Task: estimate the hybrid DFT (HSE06) result for orthorhombic TiK2P2 (Ibam).
Answer: theoretical least direct gap 1.09 eV and theoretical band gap with spin-orbit coupling 1.09 eV

Q: What does DFT (r2SCAN) give for cubic ReTmSr2O6(331) (Fm-3m) (outermost layer 2 O (out of SrO3), subsurface SrO (out of SrO3) and Re)?
A: The work function is 3.07 eV.

Q: What does DFT (r2SCAN) give for a neutral He interstitial in KH4MnO2Cl3 (P-1) (44-atom cell)?
A: The largest shift of a host atom is 0.386 Å.

Task: estimate the r2SCAN+U result for Ba4TiNb3O12 (Im-3m).
Answer: permittivity at 633 nm (ε1) 0.46 and permittivity at 633 nm (ε2) 0.26

Q: What does DFT (r2SCAN) give for hexagonal Al3RuLa10 (P63/mmc)?
A: The electrons per atom (filled shells, Al 3p) is 2.0 and the band centre from the Fermi level (filled shells, Al 3p) is -1.43 eV.

Task: estimate the DFT (r2SCAN) result for monoclinic MgCaGe2S6 (C2/c).
Answer: mean Bader charge (Ca) 1.54 e, mean Bader charge (Mg) 1.71 e, mean Bader charge (Ge) 1.46 e and mean Bader charge (S) -1.03 e

Task: estimate the DFT (r2SCAN) result for a neutral Si vacancy (V_Si) in triclinic ZnCaSi3O8 (P-1) (at the Si-rich extreme).
Answer: formation energy 12.52 eV

Q: What does the study of doping limits (r2SCAN, against HSE06's band edges) give for orthorhombic Sn2Pb4Sb2O13 (C2221)?
A: The p-type doping limit above the valence-band top is 1.65 eV and the n-type doping limit below the conduction-band bottom is -0.69 eV.

Q: What does DFT (r2SCAN) give for tetragonal WTi2Ge2 (P4/mbm)?
A: The net magnetic moment is 0.00 μB/atom.

Q: What does DFT-PBEsol give for monoclinic Ti2V2O7(010) (C2/m) (film thickness 12.8 Å)?
A: The density of states within about 0.2 eV of the Fermi level is 0.553 states/eV per atom, the spin polarisation near the Fermi level is 95.68 % and the largest spin moment on one atom is 1.598 μB.

Task: estimate the DFT (r2SCAN) result for Y2HfZrAs4 (P2/m).
Answer: electrons per atom (filled shells, Y 4d) 2.1, electrons per atom (filled shells, Hf 5d) 2.9, electrons per atom (filled shells, Zr 4d) 2.9, band centre from the Fermi level (filled shells, Zr 4d) -3.23 eV, electrons per atom (filled shells, As 4s) 1.5 and band centre from the Fermi level (filled shells, As 4s) -11.60 eV

Q: What does DFT-PBEsol give for tetragonal MnAuCuGeSe4 (I-4) (remark: doubtful: the cell and its end members may not have kept one structure)?
A: The energy of mixing from Cu2MnGeSe4 and Au2MnGeSe4 in the I-42m structure is -0.951 meV/atom.

Task: estimate the DFT (r2SCAN) result for tetragonal Co2CrTi3 (P4/mmm).
Answer: mean Bader charge (Ti) 1.19 e, mean Bader charge (Cr) -0.93 e and mean Bader charge (Co) -1.31 e

Q: What does DFT (r2SCAN) give for rhombohedral Al4CuScGe2 (R-3m)?
A: The formation energy is -0.36 eV/atom.

Task: estimate the r2SCAN+rVV10 result for trigonal NpCaKBr6 (P-31c).
Answer: volume 36.5 Å³/atom

Q: What does DFT (r2SCAN) give for orthorhombic SnRh5 (Cmmm)?
A: The interband ε2 (0.5 eV) is 118, the interband ε2 (0.75 eV) is 99, the interband ε2 (1 eV) is 73, the interband ε2 (1.25 eV) is 65, the interband ε2 (1.5 eV) is 46 and the interband ε2 (2 eV) is 27.